Simulation summary

Cs2BrClF2 (space group I4mm), neutral V_Cs center (site 2 of 2), 30-atom cell, from the pure elements | BLYP (remark: doubtful: it includes the strain energy of another functional's geometry) | E_f 5.1 eV
Ca2ZnIrO6 (space group P2_1/c), neutral V_O center, O-rich | r²SCAN | E_f 3.0 eV
TiRh7 (space group Fm-3m), neutral Rh-on-Ti antisite, 32-atom cell, Ti-rich | rSCAN (remark: doubtful: it includes the strain energy of another functional's geometry) | E_f 3.3 eV
TaNbW14 (space group Cmmm), neutral Ta-on-W antisite (site 2 of 6), 32-atom cell, from the pure elements | HSE (remark: doubtful: it includes the strain energy of another functional's geometry) | E_f -0.4 eV
Y4GaN3 (space group P6_3/mmc), neutral V_Ga center, Ga-rich | r²SCAN | E_f 1.5 eV
HfZr2N (space group Cmc2_1), neutral V_Hf center, 32-atom cell, from the pure elements | N12 (remark: doubtful: it includes the strain energy of another functional's geometry) | E_f 4.2 eV
Au3Ag (space group Cmmm), neutral V_Ag center, 32-atom cell, Au-rich | r2SCAN+SOC (remark: doubtful: it includes the strain energy of another functional's geometry) | E_f 0.5 eV
ordered W0.5Mo0.5Se2 (space group R3m), neutral V_Se center (site 3 of 4), 24-atom cell, from the pure elements | DFT-LDA (remark: doubtful: it includes the strain energy of another functional's geometry) | E_f 3.4 eV
Ti6Al2O (space group Fm-3m), neutral V_Ti center, 36-atom cell, from the pure elements | SCAN+rVV10 (remark: doubtful: it includes the strain energy of another functional's geometry) | E_f 2.6 eV
Sr2GeTe4 (space group Ama2), neutral V_Te center (site 1 of 3), 28-atom cell, from the pure elements | HSE | E_f 1.4 eV
Hf2TiCu4Si4 (space group C2/m), neutral V_Si center (next to 6 Cu, 2 Hf and 1 Ti), 33-atom cell, from the pure elements | GGA-PBEsol | E_f 2.2 eV
Y4Ni2InSn4 (space group P-1), neutral V_Sn center (3-fold site), 33-atom cell, from the pure elements | PET-OMAD-S (machine-learned potential) | E_f 2.8 eV
Fe14CoPt (space group Pm-3m), neutral Co-on-Fe antisite (site 1 of 3), 32-atom cell, from the pure elements | N12 (remark: doubtful: it includes the strain energy of another functional's geometry) | E_f 0.0 eV
NaCdAlP2 (space group P2/m), neutral V_Cd center, Cd-rich | r²SCAN | E_f 2.0 eV
ScHfPt4In2 (space group P-6m2), neutral V_Hf center, 32-atom cell, from the pure elements | HSE (remark: doubtful: it includes the strain energy of another functional's geometry) | E_f 4.3 eV
ordered Hf0.5Zr0.5S2, neutral V_Hf center in a sheet, 24-atom cell, from the pure elements | r2SCAN+D3(BJ)-ATM (remark: doubtful: it includes the strain energy of another functional's geometry) | E_f 8.2 eV
ordered Sn0.5Ge0.5Se (space group P2_1/c), neutral Ge_Se center (next to 2 Ge and 1 Sn), 32-atom cell, from the pure elements | rVV10 | E_f 2.1 eV
ordered InSe0.75S0.25 (space group Pm), neutral In_i center, 32-atom cell, from the pure elements | PET-OMat-S+D3(BJ) (machine-learned potential) | E_f 1.3 eV
Ga4AsSb3 (space group Cm), neutral Ga vacancy (site 3 of 6), 32-atom cell, from the pure elements | r²SCAN | E_f 2.4 eV
Pt5Cu3 (space group P1), neutral V_Pt center (site 1 of 5), 24-atom cell, Cu-rich | HSE (remark: doubtful: it includes the strain energy of another functional's geometry) | E_f 1.4 eV
Mg4AlNbO8 (space group F-43m), neutral V_Al center, 56-atom cell, from the pure elements | r²SCAN | E_f 13.6 eV
ZnInGaO4 (space group Cmcm), neutral V_Ga center, Ga-rich | r²SCAN | E_f 8.4 eV
Pd2Ag2Al (space group I4/mmm), neutral V_Pd center, 25-atom cell, from the pure elements | PET-OMat-S (machine-learned potential) | E_f 1.7 eV
CaCu4Al8 (space group I4/mmm), neutral V_Cu center, Cu-rich | r²SCAN | E_f 1.1 eV